Compound & Symmetry & Theory & Result \\
\hline
trigonal lithium hexafluorosilicate (Li$_2$SiF$_6$) & P321 & hybrid DFT (HSE06) & computed direct gap E$_g$^dir 11.03 eV \\
Li2MgS2 & P-4m2 & hybrid DFT (HSE06) & computed energy gap 4.36 eV \\